Compound	Symmetry	Functional	Absorption of a small sphere in water (400 to 700 nm) [μm²/μm³]	Absorption of a small sphere in water (700 to 1350 nm) [μm²/μm³]
YRuSb₂	P4/nmm	DFT (r2SCAN)	19	6.0
PrCo₂As₂	I4/mmm	DFT (r2SCAN)	18	6.7
CaZn₂Ga₃	Immm	DFT (r2SCAN)	11	2.6
SrNiGe₃	I4mm	DFT (r2SCAN)	13	5.6
HfVRh₄Zn₂	P4/mmm	DFT (r2SCAN)	9.3	4.2
Ti4Nb4Ir	I4/mmm	DFT (r2SCAN)	12	3.7
Mg₆IrZn₅	P2/m	DFT (r2SCAN)	11	2.3
Mg₈Ni₂Pd	C2/m	DFT (r2SCAN)	15	5.1
Ce7Ni3	P63mc	DFT (r2SCAN)	13	3.9
Pt2TiSn	Cmcm	DFT (r2SCAN)	11	4.2
NbCrB₂	Amm2	DFT (r2SCAN)	12	5.5
Y4RuAg	F-43m	DFT (r2SCAN)	14	5.2
BaPd₄P₂	P4₂/mnm	DFT (r2SCAN)	19	7.7
Nb4Sn2CN	P-3m1	DFT (r2SCAN)	16	4.6
SrMgGa	P4/nmm	DFT (r2SCAN)	22	6.9
MgRhGe	P4/nmm	DFT (r2SCAN)	20	7.2